We ran DFT (PBEsol) on Cd2SrAs2 in P-3m1 and found that its unit cell volume is 124.9 Å³ and its number of formula units Z is 1.
When ZrSi2-type HfSi2 is calculated with DFT (r2SCAN), the unit cell volume is 194.2 Å³ and the number of atoms in the cell is 12.
We ran MS0 on AlNi6Cr in P4/mmm (remark: doubtful) and found that its unit cell volume (8 atoms) is 86.47 Å³.
When Na4WMo3O14 in Cmc21 is calculated with r2SCAN+rVV10, the unit cell volume is 1231 Å³, the number of formula units Z is 4 and the volume per atom is 13.99 Å³.
When Cd3Se2Te in P3m1 is calculated with SevenNet-0 (machine-learned potential), the unit cell volume (6 atoms) is 191.8 Å³ and the volume per atom is 31.97 Å³.
When CoLaSi2 in Cmcm is calculated with DFT (r2SCAN), the unit cell volume is 288.7 Å³ and the number of formula units Z is 4.
We ran DFT (r2SCAN) on ordered LiMgRhIn0.5Ga0.5 in P-4m2 and found that its unit cell volume is 122.8 Å³, its number of atoms in the cell is 8 and its volume per atom is 15.35 Å³.
When ilmenite-type TiZnO3 is calculated with DFT (PBEsol), the unit cell volume (hexagonal axes) is 307.9 Å³ and the number of formula units Z is 6.
When Cu2Ti in Cmcm is calculated with DFT (PBEsol), the unit cell volume is 154.1 Å³, the number of atoms in the cell is 12 and the volume per atom is 12.84 Å³.
When SnCdZn2Ca2Ba in R3m is calculated with hybrid DFT (HSE06), the unit cell volume (hexagonal axes, 21 atoms) is 631.8 Å³.
When CrBi30GdSe40S8 in P1 is calculated with r2SCAN+rVV10, the unit cell volume (80 atoms) is 2363 Å³.
When Sc4O3N2 in Cmcm is calculated with DFT (r2SCAN), the unit cell volume is 405.4 Å³, the number of atoms in the cell is 36 and the volume per atom is 11.26 Å³.
We ran r2SCAN+rVV10 on Al5P3AsSb in R3m and found that its unit cell volume (hexagonal axes) is 674.0 Å³, its number of formula units Z is 3 and its volume per atom is 22.47 Å³.
We ran r2SCAN+rVV10 on Al4Ge3SiSe4 in Pm and found that its unit cell volume (12 atoms) is 288.0 Å³.
We ran MACE-MPA-0 (machine-learned potential) on MgGeO3 in Cm and found that its unit cell volume is 225.1 Å³ and its number of atoms in the cell is 20.
When Ag3BaTe3 in P63/m is calculated with r2SCAN+rVV10, the unit cell volume is 454.9 Å³ and the number of atoms in the cell is 14.
When Al6BaGe2 in P4/mmm is calculated with DFT (r2SCAN), the unit cell volume is 182.6 Å³ and the number of formula units Z is 1.
We ran BLYP on Heusler AlMn2V in Fm-3m (remark: doubtful) and found that its unit cell volume is 202.5 Å³ and its number of formula units Z is 4.
When RhCs4O4 in C2/m is calculated with DFT (r2SCAN), the unit cell volume (Z = 2) is 443.8 Å³.
When FeSi-type AlPd is calculated with MEAM (force field), the unit cell volume (8 atoms) is 108.4 Å³.
When TaHf6C7 in R-3m is calculated with DFT (r2SCAN), the unit cell volume (hexagonal axes, Z = 3) is 513.5 Å³ and the volume per atom is 12.23 Å³.
When InScN2 in R-3m is calculated with DFT (LDA), the unit cell volume (hexagonal axes) is 137.9 Å³ and the number of formula units Z is 3.
We ran DFT (PBEsol) on ScMg2LiTe4 in Fmm2 and found that its unit cell volume is 1057 Å³ and its number of formula units Z is 4.
When Ta4BaO6 in P4/mmm is calculated with DFT (PBEsol), the unit cell volume is 141.5 Å³ and the number of formula units Z is 1.
We ran SevenNet-l3i5 (machine-learned potential) on Ni5PbSi in P4/mmm and found that its unit cell volume is 92.48 Å³ and its number of atoms in the cell is 7.
We ran PET-OMat-S (machine-learned potential) on NiW2 in I4/mcm and found that its unit cell volume (12 atoms) is 171.6 Å³.
When Rh4ZrY3 in P4/mmm is calculated with PET-OMAD-S (machine-learned potential), the unit cell volume (Z = 1) is 150.5 Å³.
We ran DFT (PBE) on Sr2ZnSb2 in Ibam and found that its unit cell volume (20 atoms) is 647.8 Å³.
We ran MACE-MPA-0 (machine-learned potential) on Mg4Se3O in P-43m and found that its unit cell volume is 178.8 Å³, its number of atoms in the cell is 8 and its volume per atom is 22.35 Å³.
When Cs6AlSb3 in P63/mmc is calculated with r2SCAN+rVV10, the unit cell volume (Z = 2) is 882.4 Å³.
We ran DFT (r2SCAN) on Al2Cr5C3 in R-3m and found that its unit cell volume (hexagonal axes, Z = 3) is 325.2 Å³.
We ran DFT (PBEsol) on FrTl2Cl3 in I4/mmm and found that its unit cell volume (12 atoms) is 431.6 Å³.